Hf7Si (space group Pnma)
functional: r2SCAN
volume of the conventional unit cell: 685.1 Å³
number of atoms in the cell: 32

NaYIrO4 (space group P21/c)
functional: r2SCAN
volume of the unit cell: 356.2 Å³
number of atoms in the cell: 28

Ag3TaSSe3 (space group R3m)
functional: r2SCAN
volume of the conventional unit cell (hexagonal axes, Z = 3): 710.8 Å³

Li3GeSb3Te7 (space group R3m)
functional: r2SCAN
volume of the unit cell (hexagonal axes, Z = 3): 1196 Å³

simple cubic As
functional: LDA
unit cell volume: 19.20 Å³
number of atoms in the cell: 1
volume per atom: 19.20 Å³

TiZr2Ru (space group I4/mmm)
functional: PET-MAD-S 1.6 (machine-learned potential)
unit cell volume: 303.9 Å³
number of formula units Z: 4

Sr3RhSb3 (space group C2/m)
functional: r2SCAN+rVV10
conventional cell volume: 846.4 Å³
number of atoms in the cell: 28

C10O10Re2 (space group C2/c)
functional: r2SCAN+rVV10
unit cell volume: 1355 Å³
number of atoms in the cell: 88

rock salt MgS (space group Fm-3m)
functional: PBEsol
cell volume: 138.9 Å³
number of formula units Z: 4

MgSc5N6 (space group C2/m)
functional: r2SCAN
unit-cell volume: 270.7 Å³
number of formula units Z: 2

ordered Mg0.25Zn0.75Te (space group I-42m)
functional: r2SCAN+rVV10
unit-cell volume (16 atoms): 471.2 Å³

ScVO4 (space group C2/m)
functional: PET-MAD-S 1.6 (machine-learned potential)
cell volume (24 atoms): 307.1 Å³

La2CuGe3 (space group P-6m2)
functional: r2SCAN
conventional cell volume: 137.5 Å³
number of atoms in the cell: 6

Ba2Zn3 (space group R-3m)
functional: LDA
volume of the conventional unit cell (hexagonal axes): 449.4 Å³
number of atoms in the cell: 15
volume per atom: 29.96 Å³

Y6GeS5 (space group C2/m)
functional: r2SCAN
volume of the unit cell: 525.8 Å³
number of formula units Z: 2
volume per atom: 21.91 Å³

RbBr2Cl (space group P4/mmm)
functional: PBEsol
volume of the unit cell (4 atoms): 166.7 Å³

WMoO5 (space group I4mm)
functional: PBEsol
cell volume V (Z = 2): 246.5 Å³

AgZn2AlSe4 (space group I-42m)
functional: r2SCAN+rVV10
volume of the unit cell: 373.4 Å³
number of formula units Z: 2

Ag2ZnSiS2Se2 (space group Fmm2)
functional: r2SCAN+SOC
unit cell volume: 716.7 Å³
number of atoms in the cell: 32

SrEu(CN2)Cl2 (space group Cm)
functional: r2SCAN
cell volume V (Z = 2): 292.2 Å³

Be2CrF7 (space group R-3)
functional: r2SCAN+U
cell volume V (hexagonal axes): 390.0 Å³
number of atoms in the cell: 30

NiRhSi4 (space group P4/mmm)
functional: r2SCAN
cell volume V (Z = 1): 83.62 Å³
volume per atom: 13.94 Å³

Ca4ZnAl (space group P4/mmm)
functional: PBEsol
cell volume V (6 atoms): 176.8 Å³

TlCuSe2 (space group I-42d)
functional: r2SCAN
volume of the conventional unit cell: 411.0 Å³
number of atoms in the cell: 16